According to r2SCAN+SOC, Zr4C3P in R-3m, rhombohedral has a cell volume (hexagonal axes) of 344.8 Å³ and a number of atoms in the cell of 24. At the PET-OMat-S (machine-learned potential) level, Al2RuFeO6 in R3, rhombohedral shows a volume of the unit cell (hexagonal axes) of 296.2 Å³, a number of formula units Z of 3 and a volume per atom of 9.874 Å³. According to PET-OMat-S (machine-learned potential), B2 MnRh has a cell volume of 27.80 Å³ and a number of atoms in the cell of 2. At the r²SCAN level, Ti3Fe3CoAl in R3m, rhombohedral shows a cell volume (hexagonal axes, 24 atoms) of 296.4 Å³. At the r²SCAN level, Cs6GaBAs4 in C2 shows a unit cell volume of 1024 Å³, a number of atoms in the cell of 24 and a volume per atom of 42.68 Å³. According to BEEF-vdW, In5AlP3Sb3 in Amm2, orthorhombic has a volume of the unit cell (Z = 2) of 613.9 Å³. According to GGA-PBEsol, L12 HfAl3 has a unit-cell volume (4 atoms) of 67.00 Å³ and a volume per atom of 16.75 Å³. According to r²SCAN, Pb3(AsO4)2 in R-3m has a volume of the unit cell (hexagonal axes) of 565.5 Å³ and a number of formula units Z of 3. According to HSE, ZnSiAs2 in R3m, rhombohedral has a volume of the unit cell (hexagonal axes) of 264.0 Å³ and a number of formula units Z of 3. According to r²SCAN, Tm2O2Se in P-3m1, trigonal has a volume of the conventional unit cell (5 atoms) of 81.90 Å³. According to r2SCAN+rVV10, Ga4TeSe3 in P63mc, hexagonal has a cell volume of 415.8 Å³, a number of formula units Z of 2 and a volume per atom of 25.99 Å³. According to r2SCAN+rVV10, Li3AuSe2 in R-3c, rhombohedral has a unit cell volume (hexagonal axes) of 692.3 Å³ and a number of atoms in the cell of 36. According to GGA-PBE, PrNi2Ge2 in P4/nmm, tetragonal has a unit-cell volume (10 atoms) of 170.7 Å³ and a volume per atom of 17.07 Å³. At the GGA-PBE level, Pd3Au5 in I4/mmm, tetragonal shows a volume of the conventional unit cell of 269.9 Å³ and a number of formula units Z of 2. According to r²SCAN, TlBa2NbO6 in Fm-3m, cubic has a unit cell volume (40 atoms) of 600.4 Å³. According to MACE-MPA-0 (machine-learned potential), Sc2SbAsO6 in R3m, rhombohedral has a unit-cell volume (hexagonal axes, Z = 3) of 459.5 Å³.